DFT results

Mg14NiMnO16 [#47] by r²SCAN+U => C11 309 GPa, C12 98.3 GPa, C13 99.7 GPa, C22 309 GPa, C23 98.6 GPa, C33 308 GPa
Y4SbAsSe2 [#10] by r²SCAN+rVV10 => C46 23.7 GPa
Mn3TiO8 [#166] by r²SCAN+U+rVV10 => C11 376 GPa, C12 71.6 GPa, C13 23.9 GPa, C33 47.3 GPa, C44 14.7 GPa, C14 4.3 GPa
YBi2ScO6 [#146] by DFT (r2SCAN) => C15 -8.2 GPa
Pd3AgSb [#11] by DFT (r2SCAN) => C44 17.3 GPa, C55 17.6 GPa, C66 36.5 GPa, C15 -7.8 GPa, C25 6.8 GPa, C35 5.2 GPa
Ba2HfSe3S [#71] by r²SCAN+rVV10 => C44 20.5 GPa, C55 18.9 GPa, C66 28.2 GPa
trirutile LiFe2F6 [#102] by r²SCAN+U and HSE06 => C11 111 GPa, C12 74.8 GPa, C13 53.9 GPa, C33 131 GPa, C44 31.8 GPa, C66 70.7 GPa
BiCu2AlSe4 [I-42m] by r²SCAN+rVV10 and r²SCAN => C11 83.1 GPa, C12 64.3 GPa, C13 55.1 GPa, C33 73.1 GPa, C44 3.0 GPa, C66 5.6 GPa
Ca4TiN4 [#2] by DFT (r2SCAN) => C45 -2.7 GPa, C46 7.2 GPa, C56 1.5 GPa
Ti2Zn2C [#166] by DFT (r2SCAN) => C11 230 GPa, C12 80.6 GPa, C13 56.6 GPa, C33 187 GPa, C44 25.4 GPa, C14 33.2 GPa
La3Ag2Ga4 [C2/m] by DFT (r2SCAN) => C46 -4.8 GPa
ScCo6Ge4 [P-6m2] by DFT (r2SCAN) => C11 259 GPa, C12 122 GPa, C13 107 GPa, C33 218 GPa, C44 91.2 GPa
C12H16Br2N2Na2O7S2 [C2] by r²SCAN+rVV10 => C44 10.8 GPa, C55 9.0 GPa, C66 4.9 GPa, C15 -1.1 GPa, C25 -6.0 GPa, C35 -8.2 GPa
Ba2Ca2Rh [C2/m] by r²SCAN+rVV10 => C44 11.9 GPa, C55 4.6 GPa, C66 11.8 GPa, C15 3.4 GPa, C25 2.2 GPa, C35 -1.8 GPa
BaMg2CrN4 [#31] by DFT (r2SCAN) => C11 172 GPa, C12 94.8 GPa, C13 82.3 GPa, C22 134 GPa, C23 42.1 GPa, C33 221 GPa
Mg2Hg [Pnma] by DFT (r2SCAN) => C11 64.2 GPa, C12 40.1 GPa, C13 33.7 GPa, C22 97.8 GPa, C23 41.1 GPa, C33 84.7 GPa
Y2RhAg [#123] by DFT (r2SCAN) => C11 131 GPa, C12 72.6 GPa, C13 67.6 GPa, C33 118 GPa, C44 28.2 GPa, C66 29.4 GPa
C15H10ClNO2 [#2] by r²SCAN+rVV10 => C11 21.6 GPa, C12 10.4 GPa, C13 6.6 GPa, C22 21.8 GPa, C23 9.4 GPa, C33 27.7 GPa
KCoCrSe3 [#11] by DFT (r2SCAN) => C46 1.9 GPa
B2 YbRu by DFT (r2SCAN) => C11 200 GPa, C12 76.8 GPa, C44 40.9 GPa
Sr2SnBiN [#123] by r²SCAN+rVV10 => C11 97.9 GPa, C12 24.2 GPa, C13 36.7 GPa, C33 110 GPa, C44 37.0 GPa, C66 25.8 GPa
CuPSe3 [#12] by r²SCAN+rVV10 => C46 -3.8 GPa
ZrRuGa [#189] by DFT (r2SCAN) => C11 308 GPa, C12 123 GPa, C13 127 GPa, C33 258 GPa, C44 124 GPa
Ta4MnFe3 [P4/mmm] by DFT (r2SCAN) => C11 382 GPa, C12 145 GPa, C13 141 GPa, C33 386 GPa, C44 82.1 GPa, C66 81.7 GPa
BaMgGe2 [#62] by DFT (r2SCAN) => C44 35.4 GPa, C55 31.5 GPa, C66 48.0 GPa
La2IrCuGe4 [#38] by DFT (r2SCAN) => C11 152 GPa, C12 69.8 GPa, C13 78.1 GPa, C22 142 GPa, C23 67.5 GPa, C33 175 GPa
calcium ferrite-type CaAl2O4 [Pnma] by DFT (r2SCAN) => C11 369 GPa, C12 81.9 GPa, C13 127 GPa, C22 444 GPa, C23 117 GPa, C33 385 GPa
C20H25NO5 [P1] by r²SCAN+rVV10 => C24 2.8 GPa, C25 -0.9 GPa, C26 -1.4 GPa, C34 3.0 GPa, C35 -0.4 GPa, C36 -0.6 GPa
RuIr [#51] by DFT (r2SCAN) => C44 214 GPa, C55 120 GPa, C66 121 GPa
Sr3Au4Sn2 [#12] by DFT (r2SCAN) => C46 -7.2 GPa
margarosanite (Ca2PbSi3O9) by DFT (r2SCAN) => C45 -2.0 GPa, C46 -4.2 GPa, C56 -4.1 GPa
C14H8Mn2N12W [#2] by r²SCAN+rVV10 => C45 1.4 GPa, C46 -1.7 GPa, C56 -0.9 GPa